compound; symmetry; method; result
InSn2Te4; I-42d; r2SCAN+rVV10; "shear modulus 17.4 GPa; Young's modulus 43.5 GPa; Poisson ratio 0.25; density 6.06 g/cm³; hydrostatic bulk modulus 28.6 GPa; universal anisotropy index 0.51"
tetragonal Ag2HgGeTe4; I-4; r2SCAN+rVV10; "density 6.55 g/cm³; energy above competing phases 7 meV/atom; cohesive energy 2.73 eV/atom"